Computed values

Nb3Ga deposited on CdS(0001) | r2SCAN with HSE06 band edges (remark: this method failed its lab check) | electron injection barrier: 0.17 eV | hole injection barrier: 2.00 eV
strontium lanthanum copper silicide SrLaCu2Si2 (space group P-3m1) | DFT-r2SCAN | strontium electric field gradient (V_zz): -4.20 ×10²¹ V/m² | η_Q(Sr): 0.00 | magnitude of C_Q(Sr): 31.0 MHz | Sr NQR frequency ν_NQR (highest line): 5.16 MHz | lanthanum electric field gradient (V_zz): -3.64 ×10²¹ V/m² | η_Q(La): 0.00
barium niobium oxide Ba4Nb2O9 (space group P321) | r2SCAN with the gap of HSE06, with independent particles | maximum principal long-wavelength index of refraction: 1.98 | single-oscillator energy E_0: 9.3 eV
AsCu3S4 (space group Pc) | PET-OMAD-S (machine-learned potential) | VRH shear modulus G: 16.84 GPa | VRH Young's modulus: 46.73 GPa | highest phonon frequency at q = 0 for the cell used in the calculation: 342.0 cm^-1 | energy per atom referenced to the Pmn21 atomic arrangement: 54.31 meV per atom | Poisson's ratio (Hill): 0.387 | longitudinal wave velocity of the polycrystalline aggregate: 4.458 km s⁻¹ [experiment: AsCu3S4 (phase not stated): shear modulus 47.5 GPa (298 K, ultrasound), Young's modulus 132 GPa (298 K), longitudinal speed of sound 5.5 km/s (298 K, ultrasound)]
Ag-Sn compound AgSn4 (space group Ccce), (111) surface | DFT-r2SCAN | γ_surf: 0.4 J m-2
Cd3Cu6Sb4Se12 (space group R3), temperature: 300 | DFT-r2SCAN | lattice thermal conductivity κ_L in the c direction at 300 K from the phonon BTE with the r2SCAN functional: 1.79 W m-1 K-1
TaNbC2 (space group R-3m), (10-11) surface, ending in half a plane of Nb over C | DFT-r2SCAN | electron work function: 2.9 eV
Fe-Co-Pt compound Fe5CoPt4 (space group Pmmm) | DFT-r2SCAN | volume dependence of the magnetic moment, ∂ln m/∂ln V: 0.38 | incompressibility K: 209 GPa
Y5Ge4 (space group Cmce), (112) surface | DFT-r2SCAN | γ_surf: 1.2 J m-2
CdGe3Te4 (space group Pm) | r2SCAN+rVV10 | volume per atom: 27 Å^3/atom
iron platinum boride Fe3PtB2 (space group Amm2) | r2SCAN+rVV10 | calculated E_g: 0.0 eV
amorphous Te0.71Sb0.12Ge0.11As0.06 | r2SCAN+rVV10 (remark: a learned potential made the glass) | mass density (ρ): 5.661 g/cm³ | Young modulus: 21.307 GPa | mean coordination number ⟨r⟩: 2.543 | average bond length: 2.783 Å | per-atom formation energy: 0.058 eV/atom
Al5As5InP (space group P3m1), neutral arsenic interstitial, 48-atom cell, from the pure elements | DFT-PBEsol | defect formation energy: 2.4 eV
indium tin oxide In4Sn3O12 (space group P-1), zinc on the indium site | the study of a defect (r2SCAN, against HSE06's band edges) | defect formation energy (DFE) with E_F at the center of the band gap, under defect-favoring growth conditions: 1.70 eV
cerium magnesium palladium phosphide CeMgPd5P2 (space group P4/mmm) | DFT-r2SCAN | ε″ (interband, 0.5 eV): 44 | ε″ (interband, 0.75 eV): 37 | ε″ (interband, 1 eV): 39 | ε″ (interband, 1.25 eV): 38 | ε″ (interband, 1.5 eV): 40 | ε″ (interband, 2 eV): 21
lithium silver copper fluoride Li2AgCuF6 (space group P21/c) | r2SCAN+U | largest local spin moment inside an integration sphere: 0.79 μB | stabilization energy of the best altermagnetic state over the best competing magnetic state: -5.3 meV per magnetic atom
yttrium silver zirconium sulfide YAgZrS4 (space group Imma), (011) surface, outermost layer a half-occupied layer of Y, subsurface Ag, from the bulk band edges | DFT-HSE06 | surface ionization energy: 4.6 eV
F4N2Nb (space group P-1) | HSE06+D3(BJ) | volume per atom: 17 Å^3/atom
IrTaO4 (space group I41md), neutral O vacancy, site 8b at 0 0.21 0.26, O-rich | DFT-r2SCAN | defect formation energy: 4.1 eV
silver tantalum sulfide AgTa2S4 (space group P3m1) | r2SCAN+rVV10 (remark: metallic, and in good metals electrons carry most of the heat) | bulk-to-shear modulus ratio: 1.99 | longitudinal sound velocity: 3.88 km s⁻¹ | sound velocity v_T (shear mode): 2.13 km s⁻¹ | average acoustic velocity: 2.37 km s⁻¹ | Debye temperature: 266 K | amorphous limit of the lattice thermal conductivity: 0.64 W m-1 K-1
tungsten molybdenum selenide WMoSe4 (space group P-6m2), at 600 K | r2SCAN+rVV10 | cutoff frequency for 50% of the phonon heat transport: 67 cm^-1 | cutoff frequency for 90% of the phonon heat transport: 119 cm^-1
Fd-3m C(100) on Pnma GdAlO3(100) | r2SCAN+rVV10 with HSE06 band edges (remark: 4f levels left out) | valence band offset E_v(C) − E_v(GdAlO3): 3.49 eV | conduction band offset E_c(C) − E_c(GdAlO3): 1.96 eV
potassium uranium oxide K2UO4 (space group I4/mmm) | DFT-r2SCAN | static dielectric constant: 12
rubidium cadmium plutonium chloride RbCd2PuCl8 (space group P-1) | DFT-HSE06 | calculated smallest direct gap: 3.64 eV